DFT results

At the r²SCAN level, the (1 0 1) surface of Sc2Zn2In intermetallic [P4/mbm, No. 127] shows a surface energy of 1.42 J/m2.
At the HSE level, the (10-11) surface of VMo6 [R-3m] (11.2 Å film) (remark: doubtful: it includes the strain energy of another functional's geometry) shows a surface energy of 3.47 J/m2.
According to r²SCAN, the (010) surface of InGeTe3 [P21/m] (4.2 Å film) has a surface energy of 0.19 J/m2.
At the vdW-DF3-opt2 level, the (1 1 0) surface of Zr2TiNi intermetallic [P4mm, No. 99] (6.5 Å thick layer) (remark: doubtful: it includes the strain energy of another functional's geometry) shows a surface energy of 1.87 J/m2.
At the r²SCAN level, the (110) surface of Zr7Pd3 [P4/mmm] shows a surface energy of 1.78 J/m2.
At the r²SCAN level, the (1 1 2) surface of Mg2AgCd8 intermetallic [P4/mmm, No. 123] shows a surface energy of 0.59 J/m2.
At the r²SCAN level, the (1 0 3) surface of ThGa2 intermetallic [I4_1/amd, No. 141] shows a surface energy of 1.41 J/m2.
At the r2SCAN+SOC level, the (0 0 1) surface of Ta5Nb2 intermetallic [I4/mmm, No. 139] (11.5 Å thick layer) (remark: doubtful: it includes the strain energy of another functional's geometry) shows a surface energy of 2.42 J/m2.
At the r²SCAN level, the (0 1 0) surface of CaRh2B2 (calcium rhodium boride) [Fddd, No. 70] (top layer B, then CaRh2) shows a surface energy of 1.84 J/m2.
According to r²SCAN, the (1 0 0) surface of Fe2As (iron arsenide) [P4/nmm, No. 129] (top layer Fe2As, then Fe2As) has a surface energy of 1.12 J/m2.
According to PET-OMat-S (machine-learned potential), the (1 0 0) surface of CaSn2Te3 (calcium tin telluride) [Immm, No. 71] (11.2 Å thick layer) has a surface energy of 0.39 J/m2.
According to r²SCAN, the (010) surface of KY4Ge5 [Cmcm] has a surface energy of 0.09 J/m2.
At the r2SCAN+rVV10 level, the (1 0 0) surface of CeK3P2S8 [P2_1/c, No. 14] (top layer P, then 2 S) shows a surface energy of 0.58 J/m2.
At the r²SCAN level, the (2 3 0) surface of BeZnGe2N4 [Pc, No. 7] (remark: may be polar) shows a surface energy of 2.12 J/m2.
At the r²SCAN level, the (1 1 2) surface of BeZnSn2As4 (beryllium zinc tin arsenide) [I-4, No. 82] (remark: may be polar) shows a surface energy of 0.82 J/m2.
At the HSEsol level, the (1 0 1) surface of Ba2Sr4Bi3O2 (barium strontium bismuth oxide) [I4/mmm, No. 139] (9.9 Å thick layer) (remark: doubtful: it includes the strain energy of another functional's geometry) shows a surface energy of 0.57 J/m2.